Simulation summary

- BaPdIn2 (space group Cmcm), (100) surface, ending in BaPdIn2 over BaPdIn2: DFT-r2SCAN surface energy σ 0.86 J m-2
- Ce2ZrO6 (space group P-3m1, No. 164), (01-11) surface: DFT-r2SCAN surface energy σ 0.81 J m-2